Computed values

When C$_{40}$H$_{28}$N$_2$NiO$_6$ (P-1) is calculated with r2SCAN+rVV10, the mean electron effective mass is 2.40 electron masses.

When AgZnCo2F8 (Cmmm) is calculated with r2SCAN+U, the mean electron effective mass is 16.00 electron masses.

When barium strontium bismuth oxide (BaSrBi$_4$O$_{12}$) (C2/m) (-1.6% (001) biaxial strain) is calculated with mBJ, the mean electron effective mass is 0.64 electron masses.

When MnBO$_3$ (P-1) is calculated with r2SCAN+U, the mean electron effective mass is 2.50 electron masses.

When PbZnS2 (Pmn21) is calculated with PBEsol, the mean electron effective mass is 0.39 electron masses.

When barium tin telluride (Ba$_3$SnTe$_4$) (Pm-3m) is calculated with r2SCAN, the mean electron effective mass is 0.16 electron masses.

We ran HSE06+D3 on C$_2$H$_6$Cd (P2$_1$/c) (shear strain of +2.25% between the [010] and [100] directions) and found that its mean electron effective mass is 0.93 electron masses.

When RbLuFeO3 (Cmcm) is calculated with r2SCAN+U, the mean electron effective mass is 0.57 electron masses.